r2SCAN+rVV10 predicts that amorphous tin silicon zinc indium oxide (Si/(Sn+Si+Zn+In) = 0.29, Zn/(Sn+Si+Zn+In) = 0.15, In/(Sn+Si+Zn+In) = 0.12) (remark: a learned potential made the glass) has a c_v (harmonic, 100 K) of 0.182 J/(g K), a c_v (harmonic, 150 K) of 0.272 J/(g K), a c_v (harmonic, 200 K) of 0.342 J/(g K), a c_v (harmonic, 250 K) of 0.397 J/(g K), a c_v (harmonic, 300 K) of 0.440 J/(g K) and a c_v (harmonic, 400 K) of 0.497 J/(g K).
r²SCAN predicts that Co–Cr–B metallic glass (51 at.% Co, 34 at.% Cr and 15 at.% B) (remark: a learned potential made the glass) has a c_v (harmonic, 500 K) of 0.479 J/(g K) and a c_v (harmonic, 600 K) of 0.487 J/(g K).
r2SCAN+rVV10 gives a-In–As–S (15 at.% In, 27 at.% As and 58 at.% S) (remark: a learned potential made the glass) a c_v (harmonic, 100 K) of 0.254 J/(g K), a c_v (harmonic, 150 K) of 0.327 J/(g K), a c_v (harmonic, 200 K) of 0.368 J/(g K), a c_v (harmonic, 250 K) of 0.392 J/(g K), a c_v (harmonic, 300 K) of 0.406 J/(g K) and a c_v (harmonic, 400 K) of 0.422 J/(g K).
r2SCAN+rVV10 predicts that a-Ge–S (21 at.% Ge and 79 at.% S) (remark: a learned potential made the glass) has a c_v (harmonic, 100 K) of 0.307 J/(g K), a c_v (harmonic, 150 K) of 0.405 J/(g K), a c_v (harmonic, 200 K) of 0.469 J/(g K), a c_v (harmonic, 250 K) of 0.511 J/(g K), a c_v (harmonic, 300 K) of 0.538 J/(g K) and a c_v (harmonic, 400 K) of 0.568 J/(g K).